DFT results

r²SCAN predicts that MgZr<sub>2</sub>Ru<sub>5</sub>B<sub>2</sub> (P4/mbm, #127) has a colour CIELAB (L*) of 74, a colour CIELAB (a*) of 2, a colour CIELAB (b*) of -2 and a colour CIELAB (C*) of 3.
HSE06 gives a chemically disordered alloy of (In<sub>x</sub>La<sub>1−x</sub>)<sub>2</sub>O<sub>3</sub> (x = 0.896) (Ia-3, #206) a calculated band gap with spin-orbit coupling of 2.84 eV.
r²SCAN+U predicts that BiCuIrO<sub>6</sub> (Pc, #7) has an energy above hull of 29 meV/atom, a density of 8.81 g/cm³ and a formation energy with spin-orbit coupling of -0.869 eV/atom.
r²SCAN predicts that EuGa<sub>2</sub> (Imma, #74) has an electrons per atom (filled shells, Ga 4p) of 2.0 and a band centre from the Fermi level (filled shells, Ga 4p) of -2.85 eV.
r²SCAN+rVV10 gives KCdPS<sub>4</sub> (P2<sub>1</sub>/m, #11) a field gradient Vzz (P) of 0.32 ×10²¹ V/m² and a field gradient's asymmetry (P) of 0.62.
r²SCAN+rVV10 gives Sr2P7I (P213) a bulk over shear modulus of 2.83, a longitudinal sound speed of 3.79 km/s, a transverse sound speed of 1.86 km/s, a mean sound speed of 2.09 km/s, a Debye temperature of 214 K and a minimum lattice thermal conductivity of 0.49 W/(m K).
PBEsol gives Rb<sub>4</sub>AuI<sub>2</sub>Cl (Imma, #74) (remark: doubtful) a mean electron effective mass of 0.66 m_e.
r²SCAN gives Ba<sub>3</sub>CS (P4/nmm, #129) a density of 3.71 g/cm³, an energy above competing phases of 23 meV/atom, a cohesive energy of 4.33 eV/atom and a states at Fermi level of 0.40 per eV per atom.